Simulation summary

nickel carbonate (NiCO3) [R-3c]
functional: r2SCAN+U
conventional cell volume (hexagonal axes): 270.0 Å³
number of atoms in the cell: 30
volume per atom: 9.000 Å³

Li3MgPt4Zn4 [Cm]
functional: DFT-HSE06
conventional cell volume (Z = 2): 338.5 Å³

Cd2HgSeTe2 [Cm]
functional: MACE-MPA-0 (machine-learned potential)
conventional cell volume: 414.5 Å³
number of atoms in the cell: 12

Al2In2NSb3 [Cmm2]
functional: DFT (LDA)
conventional cell volume: 397.8 Å³
number of atoms in the cell: 16

F5O4RbW2 [P2/c]
functional: HSE06+D3
conventional cell volume: 353.8 Å³
number of formula units Z: 2
volume per atom: 14.74 Å³

Zr2InAs [Cm]
functional: MACE-MPA-0 (machine-learned potential)
conventional cell volume: 179.9 Å³
number of formula units Z: 2

F8Hg2KY [Pmmm]
functional: DFT-r2SCAN
conventional cell volume: 177.2 Å³
number of formula units Z: 1

CeAgGe [P63mc]
functional: DFT-r2SCAN
conventional cell volume: 138.9 Å³
number of atoms in the cell: 6
volume per atom: 23.15 Å³

K2NiSe2 [Immm]
functional: r2SCAN+rVV10
conventional cell volume: 250.4 Å³
number of atoms in the cell: 10

ordered Sn0.125Ge0.125Si0.75 [Pm]
functional: optPBE-vdW
conventional cell volume: 181.2 Å³
number of atoms in the cell: 8

AsIn6P5 [P3m1]
functional: PET-OMat-S (machine-learned potential)
conventional cell volume (12 atoms): 323.6 Å³
volume per atom: 26.96 Å³

ordered Hf0.25Zr0.25Ti0.5W2 [P3m1]
functional: DFT-r2SCAN
conventional cell volume (12 atoms): 213.4 Å³

MoMnRh6 [P-6m2]
functional: r2SCAN+rVV10
conventional cell volume: 110.0 Å³
number of atoms in the cell: 8
volume per atom: 13.75 Å³

W3Ir [Pm-3n]
functional: DFT-PBE
conventional cell volume (8 atoms): 126.3 Å³

ZnCuO2 [P4/mmm]
functional: r2SCAN+rVV10
conventional cell volume: 37.68 Å³
number of atoms in the cell: 4

Au2CsS4Ta [P2]
functional: DFT-r2SCAN
conventional cell volume: 249.0 Å³
number of atoms in the cell: 8